DFT results

LaPdIn [P-62m] by DFT (r2SCAN) => volume-normalised absorption cross-section of a small spherical particle in water over 400–700 nm 18 μm²/μm³, volume-normalised absorption cross-section of a small spherical particle in water over 700–1350 nm 6.1 μm²/μm³
LaYMgZn [P4mm] by DFT (r2SCAN) => ε_2^inter(3 eV) 9.3, ε_2^inter(5 eV) 5.1
Hf2Zr2GeSi [C2] by DFT (r2SCAN) => N(E) within ~0.4 eV of E_F 0.468 states/eV per atom, max. Γ phonon freq. (computed cell) 330.0 cm^-1, enthalpy of mixing ΔH_mix from the I422 end members Hf4GeSi and Zr4GeSi 3.761 meV per atom
Zn2SnSiAs4 [I-4] by DD-RSH-CAM+SOC => computed band gap E_g 1.31 eV
C6H4BrNO3 [P2_1/c] by r²SCAN+rVV10 => CBM effective mass 3.10 m₀
Y3GaSe2 [Immm], -1% biaxial strain in the (001) plane by DFT (r2SCAN) => wavenumber of the lowest-lying optical phonon at the Brillouin zone centre (negative if imaginary) 96.86 cm^-1
Ce5YS6 [C2/m] by hybrid DFT (HSE06) => computed band gap E_g 0.00 eV
CuAu-ordered CuInS2 [P-4m2], Si substituting for In, 1 in 8 by hybrid DFT (HSE06) => computed maximum gap around the Fermi energy 1.115 eV, computed gap between the highest occupied and lowest unoccupied levels 0.000 eV; vs expt.: undoped CuInS2 (chalcopyrite, I-42d): band gap = 1.53 eV (300 K)
BaPd2In3 [Cmcm] by DFT (r2SCAN) => Ba 5d partial density of states at the Fermi level per eV per Ba atom 0.63, Pd 4d partial density of states at the Fermi level per eV per Pd atom 0.30, In 5s partial density of states at the Fermi level per eV per In atom 0.040, In 5p partial density of states at the Fermi level per eV per In atom 0.49
BaAu6Si2 [P4/mmm] by DFT (r2SCAN) => density of states at the Fermi level 0.25 per eV per atom
Bi3AsSe6 [R3m], +1% biaxial strain in the (0001) plane by r²SCAN+D3(BJ) => V/N 27.6 Å³ per atom
SrCa2(PO4)2 [R-3m] by hybrid DFT (HSE06) => computed lowest direct bandgap 7.45 eV, computed band gap in the presence of spin-orbit coupling 7.44 eV